formula & space group & theory & result \\
\hline
Rh2AuIn & #123 & r2SCAN & occupation n_5p per In atom 2.0; normalized first moment of the occupied In 5p projected density of states about EF -3.91 eV \\
CaLaCrWO6 & #7 & r²SCAN+U & occupation n_5d per W atom 3.6; centre of gravity of the occupied W 5d states with respect to the top of the valence band -4.40 eV; occupation n_2p per O atom 5.0; centre of gravity of the occupied O 2p states with respect to the top of the valence band -4.59 eV \\